First-principles data

crystal, space group, method, remark, net moment [μB/formula unit]
ZnBe4Pd, R3m, DFT-r2SCAN, -, 0.00
CdCl2-type nickelous chloride, -, RPBE, it relaxed far from the starting structure, 2.00
Sr2CuWO6, Fm-3m, SCAN, another spin order may be lower, 1.0
Sn2MgLiNaSe4, R3m, r²SCAN+rVV10, -, 0.00
Mn7YO12, Im-3, r²SCAN+U, -, 28.0
VMn2Co3Ge3, Amm2, DFT-r2SCAN, -, 12.67
TiVPt2Se8, P2/m, r²SCAN+rVV10, another spin order may be lower, 1.16
Ga2Fe2Bi2O9, Pbam, r²SCAN+U, -, 0.00
Ho3LaS6, P21/m, DFT-r2SCAN, 4f moments left out, 0.00
Al11W2Ta2, C2/m, DFT-r2SCAN, -, 0.00
Al3Sc2La3O12, Ia-3d, DFT-HSE06, -, 0.00
NiBaKF7, P21/m, r²SCAN+U, -, 0.00
AlAu2Ti, P4/mmm, DFT-r2SCAN, -, 1.12
CrTiH5, Immm, DFT-HSE06, another spin order may be lower, 2.93
GaPt2Lu5, I4/mcm, DFT-r2SCAN, -, 0.00
GaCa3N3, P63/m, r²SCAN+rVV10, -, 0.00